1. Ca-Cu-Au-Sn compound CaCuAuSn2 in P2/m, #10, 1 + 1 superlattice: optPBE-vdW density of states within about 0.4 eV of the Fermi energy 0.384 states/eV per atom
2. Zr-Rh-Cu-Ag compound Zr8Rh2CuAg in Pmma, #51, 2 + 2 superlattice: GGA-PBEsol formation enthalpy -0.35 eV per atom
3. Mg-Sc-Ni compound Mg2Sc3Ni2, (110) surface slab, about 11 Å thick (on the ordered crystal's own axes), with Li for the outermost Mg: GGA-PBEsol WF 3.40 eV
4. Mg2RhIrO6 in R3: r²SCAN vib. free energy (50 K) 71 meV/atom, vib. free energy (100 K) 70 meV/atom, vib. free energy (200 K) 64 meV/atom, vib. free energy (298 K) 50 meV/atom, vib. free energy (600 K) -26 meV/atom, vib. free energy (1000 K) -182 meV/atom
5. Pt-Ag-Zn compound PtAgZn2 in Pmmm, #47: r²SCAN electric field gradient V_zz at Ag -4.70 ×10²¹ V/m², silver electric field gradient (EFG) asymmetry parameter 0.66, electric field gradient V_zz at Zn -1.82 ×10²¹ V/m², zinc electric field gradient (EFG) asymmetry parameter 0.18, Zn quadrupolar coupling magnitude 5.35 MHz, maximum zinc nuclear quadrupole resonance (NQR) frequency 1.60 MHz
6. Hf-Zn-Al compound Hf3Zn7Al2 in R-3m, #166: r²SCAN density of states at the Fermi level with spin-orbit coupling 0.36 per eV per atom, atomisation energy per atom including spin-orbit effects 3.21 eV per atom
7. CdZnTeSe in Cc, #9: r2SCAN + spin-orbit coupling undoped electrical conductivity over relaxation time along the best-conducting direction at 600 K 3.4e-05 ×10¹⁸ per Ω m s, undoped electrical conductivity over relaxation time along the best-conducting direction at 900 K 0.0030 ×10¹⁸ per Ω m s, second-largest eigenvalue of the σ/τ tensor at zero doping and 600 K 3e-05 ×10¹⁸ per Ω m s, second-largest eigenvalue of the σ/τ tensor at zero doping and 900 K 0.0027 ×10¹⁸ per Ω m s, undoped electrical conductivity over relaxation time along the third principal axis at 600 K 2.9e-05 ×10¹⁸ per Ω m s, undoped electrical conductivity over relaxation time along the third principal axis at 900 K 0.0026 ×10¹⁸ per Ω m s
8. Ru-Ir compound RuIr3 in I4/mmm, #139: r²SCAN mean Bader effective charge Q_B of Ru 0.35 e, mean Bader effective charge Q_B of Ir -0.12 e